DFT results

| compound | space group | theory | 4d orbital population per Y atom (occupied states) | yttrium 4d band centre (filled states only, Fermi level at zero) [eV] | 5d orbital population per Au atom (occupied states) | gold 5d band centre (filled states only, Fermi level at zero) [eV] | 3d orbital population per Zn atom (occupied states) | zinc 3d band centre (filled states only, Fermi level at zero) [eV] |
|---|---|---|---|---|---|---|---|---|
| Al2 Au4 Y1 Zn1 | R-3m, rhombohedral | r²SCAN | 2.1 | -2.58 | 9.6 | -5.40 | 10 | -8.06 |